Computed values

EAM (force field) run on Au₆Ag₅Cu intermetallic [Immm, orthorhombic] finished: cell volume V = 393.7 Å³, number of atoms in the cell = 24